Ca2Ni4RhAs3 [P-4m2] by r²SCAN => mean Ca Bader volume 12.7 Å3, mean Ni Bader volume 13.7 Å3, mean Rh Bader volume 18.8 Å3, mean As Bader volume 20.1 Å3